Calculated properties

DFT-r2SCAN predicts that In₃GaAl₂As₆ (Pmm2) has a unit cell volume of 305.9 Å³ and a number of atoms in the cell of 12.
optB88-vdW predicts that Na₂Cd₃Se₄ (P4̄3m) has a unit cell volume (9 atoms) of 263.0 Å³ and a volume per atom of 29.22 Å³.
PET-OMat-S (machine-learned potential) predicts that scheelite-type hafnium germanate has a unit cell volume (Z = 4) of 253.1 Å³ and a volume per atom of 10.55 Å³.
DFT-HSE06 gives SrCa₂In₂N₄ (P2₁/m) a unit cell volume of 304.9 Å³, a number of atoms in the cell of 18 and a volume per atom of 16.94 Å³.
DFT-r2SCAN gives Mo₄Fe₂N (Fd3̄m) a unit cell volume of 1443 Å³, a number of formula units Z of 16 and a volume per atom of 12.88 Å³.
SevenNet-l3i5 (machine-learned potential) gives Ir2Cu3Al3 (P-6m2) a unit cell volume (8 atoms) of 118.9 Å³.
DFT-HSE06 predicts that SrLaIr (P3m1) has a unit cell volume of 109.0 Å³ and a number of atoms in the cell of 3.
DFT-HSE06 predicts that MoAs₂ (molybdenum diarsenide) (C2/m) has a unit cell volume (Z = 4) of 198.3 Å³.
HSE12s gives TaMo4 (I4/mmm) a unit cell volume of 158.2 Å³, a number of formula units Z of 2 and a volume per atom of 15.82 Å³.
DFT-PBEsol gives Co (cobalt) (Fm3̄m) a unit cell volume of 41.51 Å³, a number of atoms in the cell of 4 and a volume per atom of 10.38 Å³.
PET-MAD-S 1.6 (machine-learned potential) gives Cs₂AgBiI₅Br (I4mm) a unit cell volume of 858.9 Å³ and a number of formula units Z of 2.
r²SCAN+rVV10 gives Ba₅Pb₃ (I4/mcm) a unit cell volume (Z = 4) of 1413 Å³.
PW91 predicts that fcc gold has a unit cell volume of 72.93 Å³, a number of atoms in the cell of 4 and a volume per atom of 18.23 Å³.
DFT-r2SCAN predicts that Cd₄ZnS₃Se₂ (Imm2) has a unit cell volume of 506.9 Å³ and a number of formula units Z of 2.
PET-OMat-S (machine-learned potential) gives KSePS (Cc) a unit cell volume (16 atoms) of 507.0 Å³ and a volume per atom of 31.69 Å³.
HSEsol predicts that ordered Cs₁.₇₅Li₀.₂₅PtBr₂Cl₄ (P4̄m2) has a unit cell volume (72 atoms) of 2227 Å³.
r²SCAN+rVV10 predicts that K₂RuONBr₅ (Pnma) has a unit cell volume (40 atoms) of 1058 Å³.
DFT-PBE gives MoRe₂O₉ (P4/mmm) a unit cell volume of 162.2 Å³ and a number of formula units Z of 1.
DFT-r2SCAN predicts that Li₂HgBr₄ (I4̄2m) has a unit cell volume (14 atoms) of 409.7 Å³.
DFT-r2SCAN predicts that Ga₂Al₂NSb₃ (Cm) has a unit cell volume of 371.0 Å³, a number of atoms in the cell of 16 and a volume per atom of 23.19 Å³.
DFT-r2SCAN predicts that Ta₄CoN₂ (Cmcm) has a unit cell volume (Z = 4) of 359.8 Å³ and a volume per atom of 12.85 Å³.
r²SCAN-L gives Y₃ZrN₄ (Cmmm) a unit cell volume of 220.6 Å³ and a number of atoms in the cell of 16.
MACE-MPA-0 (machine-learned potential) gives zinc-blende cobalt mononitride a unit cell volume (8 atoms) of 76.36 Å³.
DFT-r2SCAN predicts that Y₂Fe₂Co₁₅ (R3̄m) has a unit cell volume (hexagonal axes, 57 atoms) of 723.9 Å³.